Simulation summary

- strontium titanium oxide [I4/mcm, #140], interstitial Be diffusion, tetragonal, charge state +2: DFT-r2SCAN E_mig for 3D diffusion 1.28 eV
- ZrO2 [P21/c], Ag migration by the interstitial mechanism, monoclinic, charge +2, unpaired electrons: 1: DFT-HSE06 E_mig for 3D diffusion 2.62 eV
- InGaAs2, N migration by the interstitial mechanism, ordered zinc-blende, charge 0, unpaired electrons: 1: RPA+ on r2SCAN's orbitals (remark: In r2SCAN, at the highest saddle, a mostly filled level lies 0.45 eV above the host's conduction edge, so with that method's gap the defect may not hold this charge there; The program warned of lost_moment) E_mig (within the (0 0 1) plane) 0.78 eV
- AlN, Br migration by the interstitial mechanism, wurtzite, charge -1: RPA+ on r2SCAN's orbitals (remark: r2SCAN's barrier changed by +0.30 eV from the smaller supercell to the larger, so it may not be converged in the cell's size; this method missed its lab check) E_mig (within the (0 0 1) plane) 1.38 eV
- indium sesquioxide, interstitial He diffusion, bixbyite, charge state 0: CCSD(T) embedded in RPA+ (remark: this method missed its lab check) barrier to long-range migration in 3D 0.96 eV